First-principles data

With r2SCAN+D4, with independent particles, we obtain for 1T-TiSe2 (P-3m1, No. 164) a film's extinction coefficient k at 193 nm of 1.59 and a film's refractive index n at 193 nm of 1.02.
With r²SCAN, we obtain for Ga6PdRh5 (Immm, No. 71) a colour CIELAB (L*) of 72, a colour CIELAB (a*) of -1, a colour CIELAB (b*) of -1 and a colour CIELAB (C*) of 1.
Calculations on GaLaSi (P3m1, No. 156) with r²SCAN yield a formation energy of -0.80 eV/atom.
With r2SCAN+rVV10, we obtain for I41/a SrMoO4(001) on Fm-3m Rb2S(110) a work of separation of 0.468 J/m², a shortest distance across of 2.85 Å and an interface dipole of 1.27 eV.
Calculations on Al2SrAs2O7 (R32, No. 155) with the Bethe-Salpeter equation (on r2SCAN's bands) yield a binding energy of the lowest singlet exciton by the Bethe-Salpeter equation of 1.397 eV, a height of the first bright exciton above the lowest singlet of 0.000 meV, a separation of the lowest singlet from the first that isn't dark of 0.000 meV, a total oscillator strength of the first bright exciton of 5.45 per nm³, a best-polarised oscillator strength of the first bright exciton of 8.2 per nm³ and a height of the lowest singlet exciton above the lowest triplet of 1049.0 meV.
Calculations on Ta4GeC2N (P-6m2) with r²SCAN yield a mean Bader basin volume (Ta) of 11.9 Å³, a mean Bader basin volume (Ge) of 19.0 Å³, a mean Bader basin volume (C) of 11.1 Å³ and a mean Bader basin volume (N) of 12.1 Å³.
With HSE, we obtain for In2Fe3S2 (R-3m, No. 166) a theoretical band gap of 0.00 eV.
With r2SCAN with HSE06 band edges, we obtain for interstitial Ga in Zn2GaPN4 (I-4) a unpaired electrons (charge +3) of 0.00, a unpaired electrons (charge +2) of 1, a unpaired electrons (charge +1) of 0.00 and a unpaired electrons (charge 0) of 1.
Calculations on a Se_Cd center in ZnCdSe2 (Cm, No. 8) (Wyck. 2a, frac. coords. 0 0 0, most defect-favoring growth limit) with r2SCAN+rVV10 with HSE06 band edges yield a formation energy with Fermi level at valence band top (charge +2) of 1.03 eV, a formation energy with Fermi level at valence band top (charge +1) of 1.09 eV, a formation energy with Fermi level at valence band top (charge 0) of 1.56 eV, a formation energy with Fermi level at valence band top (charge -1) of 3.17 eV and a formation energy with Fermi level at valence band top (charge -2) of 4.86 eV.
With r2SCAN with HSE06 band edges, we obtain for a N_Sb center in PtTbSb (F-43m, No. 216) a zero phonon line (electron capture at charge 0) of 0.58 eV, a relaxation energy (electron capture at charge 0) of 0.08 eV, an emission peak if radiative (electron capture at charge 0) of 0.50 eV and an emission width at 300 K (electron capture at charge 0) of 0.15 eV.
Calculations on NdMn2O5 (Pbam) (at 600 K) with r2SCAN+U yield a lattice thermal conductivity (a) of 4.9 W/(m K), a lattice thermal conductivity (b) of 6.3 W/(m K) and a lattice thermal conductivity (c) of 7.4 W/(m K).
With GGA-PBEsol, we obtain for Ni3Ir3Mo4 (P3m1, No. 156) a volume of 13.7 Å³/atom.